Computed values

Q: What does DFT-PBEsol give for tetragonal InAsO₄ [I-4]?
A: The lowest ω_opt(Γ) (< 0 if imaginary) is 105.0 cm^-1, the mean high-frequency relative permittivity is 2.849, the isotropically averaged refractive index n(λ → ∞) is 1.688 and the birefringence Δn (ne − no) is -0.008.

Q: What does r2SCAN-L give for orthorhombic Sc₃CP [Cmcm]?
A: The density of states N(E) averaged over approximately EF ± 0.2 eV is 0.805 states/eV per atom.

Task: estimate the DFT-HSE06 result for the point defect W_Ga in non-crystalline indium-gallium-zinc-oxygen (14.3 at.% In, 14.3 at.% Ga, 14.3 at.% Zn and 57.1 at.% O) (site-averaged) (remark: this method failed its lab check; a learned potential made the glass).
Answer: (2+/3+) CTL above the VBM 2.64 eV, (2+/3+) CTL below the CBM 0.03 eV, (+/2+) CTL above the VBM 2.72 eV and (+/2+) CTL below the CBM 0.00 eV

Task: estimate the DFT-HSE06 result for Cu2Te3 [C2/m].
Answer: computed band gap including spin-orbit coupling 0.00 eV

Task: estimate the r2SCAN+rVV10 result for monoclinic Sn₃Se₄ [C2/m].
Answer: shear modulus of elasticity 17 GPa and E-modulus 45 GPa

Task: estimate the r2SCAN shifted to the HSE06 gap result for orthorhombic Li₄VN₃ [Ibca].
Answer: threshold energy for direct absorption of 1 per micrometer 3.32 eV, computed absorption onset relative to the band gap 0.25 eV, threshold energy for direct absorption of 10 per micrometer 3.42 eV, direct contribution to the absorption coefficient at 589 nm 0.00 per μm and photovoltaic efficiency limit of a 0.5 μm film from direct optical transitions 2.1 %

Task: estimate the DFT-r2SCAN result for orthorhombic Sr₂Ga₂O₅ [Pbca].
Answer: electron Fröhlich coupling constant 2.13, conduction-band polaron binding energy 115 meV, polaronic electron mass 0.56 m_e, hole Fröhlich parameter αh 8.64 and mean longitudinal optical phonon energy 52 meV

Q: What does DFT-HSE06 give for the point defect W_Al in non-crystalline aluminum-silicon-oxygen (25 at.% Al, 12.5 at.% Si and 62.5 at.% O) (remark: this method failed its lab check; a learned potential made the glass; HSE06 spreads holes too much in silica)?
A: The std. dev. of the +2/+1 charge transition level (above VBM, over sites) is 0.26 eV, the std. dev. of the +1/0 charge transition level (above VBM, over sites) is 0.36 eV and the std. dev. of the 0/-1 charge transition level (above VBM, over sites) is 0.32 eV.

Q: What does DFT-r2SCAN give for Sc5Ti5Sn6 [Amm2]?
A: The magnetization M is 0.32 μB per atom.

Q: What does DFT-HSE06 give for tetragonal Ag₂LiSbSe₄ [I-42m]?
A: The computed band-gap energy is 1.13 eV.

Q: What does r2SCAN+rVV10 give for P4/mmm MnPt(110) on Pnma YCuS2(100), fit 3 (remark: this method failed a lab check: work of separation)?
A: The work of separation is 1.40 J m⁻².

Task: estimate the DFT-r2SCAN result for rhombohedral BaSrAsI [R3m] ((11-20) biaxial strain, ε = +1.6%) (remark: without LO-TO splitting).
Answer: ω_max(Γ) 147 cm^-1

Q: What does r2SCAN with HSE06 band edges give for the point defect O_As in trigonal SrZn₂As₂ [P-3m1] (under the most favorable growth conditions for the defect)?
A: The E_form at the VBM (q = +1) is 1.25 eV, the E_form at the VBM (q = 0) is 2.20 eV, the E_form at the VBM (q = -1) is 2.23 eV, the E_form at the VBM (q = -2) is 3.20 eV and the E_form at the VBM (q = -3) is 4.38 eV.

Task: estimate the DFT (LDA) result for Sn substituting for P (next to 4 In) in In2Al3P5 [I-4m2] (1 in 25) (remark: doubtful).
Answer: cell spin magnetic moment 0.090 μ_B and largest single-site spin moment (m_max) 0.014 μ_B

Task: estimate the DFT-r2SCAN result for Ti3Al5 [I4/mmm].
Answer: bulk resistivity times mean free path along the axis where the product is largest 22.1 ×10⁻¹⁶ Ω m²

Task: estimate the r2SCAN+rVV10 result for triclinic Ba₁₆Sn₇CS₃₂ [P1].
Answer: effective electron mass mn* in the direction of lowest mass 0.44 m_e, m*e along the heaviest axis 0.88 m_e, energy of the next band above the CBM at the same k-point, relative to the CBM 0.33 eV, minimum energy separation to the next conduction band for states near the CBM 0.23 eV, energy separation between the CBM and the opposite-spin conduction band edge 0.00 eV and effective hole mass mh* along the direction of smallest mass 36.84 m_e

Q: What does DFT-r2SCAN give for Y4IrSn3 [Pmm2]?
A: The free-carrier plasma energy without interband screening is 2.64 eV, the minimum unscreened plasma energy over polarizations is 1.58 eV, the lowest plasmon energy is 13.45 eV, the plasmonic figure of merit −ε′/ε″ at 633 nm is 0.03, the opaque-surface solar absorptance α_sol is 48 % and the visible light transmittance of a 10 nm film is 34 %.

Q: What does r2SCAN+rVV10 give for the (11-20) surface plane of rhombohedral NaLa₆OsI₁₂ [R-3] (outermost layer I, subsurface I)?
A: The γ_surf is 0.20 J m⁻².

Task: estimate the DFT-r2SCAN result for orthorhombic BaGe₆N₈ [Imm2] (T = 600 K).
Answer: size of cubic forces relative to harmonic forces in per cent for classical thermal motion 19, four-phonon percentage of the total scattering rate of heat-carrying phonons 14 and percentage contribution of tunneling to thermal conductivity 9

Task: estimate the DFT-r2SCAN result for tetragonal CuCd₂MnS₄ [I-42m].
Answer: computed band-gap energy 0.00 eV

Task: estimate the DFT-HSE06 result for the N_O–Al_Mg pair in MgO (remark: Al_Mg–N_O(+4) may not be converged; shallow levels aren't counted).
Answer: maximum stable defect charge q 4 e

Task: estimate the DFT-r2SCAN result for Zn2TeS [Cm].
Answer: shear modulus of elasticity 29.7 GPa, E-modulus 76.8 GPa, Poisson ratio (ν) 0.29, ρ_calc 5.08 g/cc, bulk modulus −V(∂P/∂V) 61.3 GPa and universal anisotropy factor AU 0.76

Q: What does DFT-r2SCAN give for NiCuSi [P63/mmc]?
A: The width of the spectral range with hyperbolic behavior is 0.00 eV, the metric chroma (C*) is 5, the perceptual lightness L* is 77, the a* (redness/greenness) is -4, the CIELAB yellow-blue coordinate b* is 2 and the smallest principal value of ħω_p is 5.95 eV.

Task: estimate the r2SCAN, from the optical spectrum result for tetragonal PtAu₂Al₆ [I4/mmm].
Answer: free-carrier plasma frequency ωp 7.68 eV

Q: What does r2SCAN + spin-orbit coupling give for holes in the valence band of orthorhombic LiLa₄CuO₈ [Cmmm] (remark: The undoped crystal's own electrons and holes change the coefficient by 10 μV/K or more up to 10¹⁹ per cm³ at 900 K, and the second set's often at heavier doping and lower temperature too. Those values hang on the gap, and on giving electrons and holes the same relaxation time. r2SCAN usually makes a gap too narrow. HSE06 gives these bands a gap of 2.64 eV)?
A: The S at carrier concentration 1e+18 cm⁻³ and T = 300 K is 674 uV/K, the S at carrier concentration 1e+19 cm⁻³ and T = 300 K is 476 uV/K, the S at carrier concentration 1e+20 cm⁻³ and T = 300 K is 279 uV/K and the S at carrier concentration 1e+21 cm⁻³ and T = 300 K is 95 uV/K.

Q: What does r2SCAN with HSE06 band edges give for WSi₂ on an In₂AsP(110) substrate (remark: this method failed a lab check: a barrier's change between two contacts on one III–V crystal; this method failed a lab check: a barrier's change between two nitrides or other such compounds on Si or Ge)?
A: The n-type Schottky barrier height is -0.29 eV and the p-type Schottky barrier height is 1.05 eV.

Task: estimate the DFT-HSE06 result for rhombohedral Na₃CePu₃S₈ [R-3m].
Answer: computed band-gap energy 1.32 eV

Q: What does r2SCAN shifted to the HSE06 gap give for rhombohedral Ra₂SrPoO₆ [R-3]?
A: The long-wavelength refractive index is 1.97, the ion-clamped dielectric constant is 3.87, the n(589 nm) is 2.02, the birefringence Δn at long wavelengths is 0.008, the optical anisotropy Δn (589 nm) is 0.009 and the V-number is 26.

Q: What does r2SCAN+U give for trigonal BaMnAsO₆ [P312] (T = 600 K)?
A: The median phonon mean free path for heat conduction is 8.0 nm, the median speed of heat-carrying phonons is 2.7 km s⁻¹ and the median relaxation time of heat-carrying phonons is 3.5 ps.

Task: estimate the r2SCAN+rVV10 result for hexagonal LiBaP [P6₃/mmc].
Answer: electron DOS mass mde 1.3 m_e, NC (300 K) 3.7e+19 cm^-3, CB1–CB2 separation 0.26 eV, mh 0.60 m_e, valence band DOS mass 0.82 m_e and effective DOS Nv (T = 300 K) 1.9e+19 cm^-3

Task: estimate the DFT-r2SCAN result for monoclinic Yb₅Pt₂ [C2/c].
Answer: ytterbium 5d density of states at the Fermi energy per eV per ytterbium atom 0.40, ytterbium 4f density of states at the Fermi energy per eV per ytterbium atom 0.65 and platinum 5d density of states at the Fermi energy per eV per platinum atom 0.13

Task: estimate the r2SCAN+rVV10 result for the (331) surface plane of orthorhombic BaHgSnTe₄ [Fdd2].
Answer: γ_surf 0.41 J m⁻²